Simulation summary

DFT-r2SCAN run on ZrTi3Bi2 [C2/m] finished: magnetic moment = 0.00 μB per atom
DFT-r2SCAN run on ordered Pt₂Sn₀.₅Ge₀.₅ [C2/c, No. 15] finished: electrons per atom (filled shells, Ge 4s) = 1.4, band centre from the Fermi level (filled shells, Ge 4s) = -10.54 eV, electrons per atom (filled shells, Ge 4p) = 2.8, band centre from the Fermi level (filled shells, Ge 4p) = -5.37 eV
DFT-r2SCAN run on Ti₄FeCo [Cmmm, No. 65] finished: bulk modulus = 134 GPa
DFT-r2SCAN run on BaNiC2 [Amm2] finished: bulk modulus = 95 GPa
r²SCAN with HSE06 band edges run on AgCd₂AlO₄ [I4̄2m, No. 121], point defect N_O (remark: further charges may be stable) finished: unpaired electrons (charge 0) = 1
DFT-r2SCAN run on Ag4AsPSe6 [Cm] finished: bulk modulus = 41 GPa
r²SCAN+U shifted to the HSE06 gap run on RbAg₂FeF₈ [P1̄, No. 2] finished: onset of direct absorption at 1 per μm = 2.92 eV, computed onset above band gap = 0.19 eV, onset of direct absorption at 10 per μm = 3.70 eV, direct absorption at 589 nm = 0.00 per μm, efficiency of an ideal solar cell 0.5 μm thick by direct absorption = 5.0 %
DFT-PBEsol run on AgHfVO5 [C2/c] (remark: doubtful) finished: hole mass (harmonic mean over directions) = 5.224 m_e
DFT-HSE06 run on Co₂SnPb₃ [Fmm2, No. 42] finished: density of states within about 0.4 eV of the Fermi level = 0.441 states/eV per atom, highest zone-centre vibration of the computed cell = 167.0 cm⁻¹
DFT-r2SCAN run on Mn2FeZnN [P4/mmm] finished: field gradient Vzz (Mn) = -5.90 ×10²¹ V/m², field gradient's asymmetry (Mn) = 0.20, quadrupole coupling size (Mn) = 47.0 MHz, highest NQR line (Mn) = 14.0 MHz, field gradient Vzz (Fe) = -4.36 ×10²¹ V/m², field gradient's asymmetry (Fe) = 0.38
DD-RSH-CAM run on Sr₇GeN₆ [Pbcn, No. 60], point defect Hᵢ finished: transition level above valence band (+1/-1) = 2.39 eV, transition level below conduction band (+1/-1) = 0.12 eV
a learned potential run on amorphous 35.6Al₂O₃-33.9La₂O₃-30.5SiO₂ (mol%) finished: density = 4.395 g/cm³, number density = 70.402 atoms/nm³, mean coordination of the cations = 5.331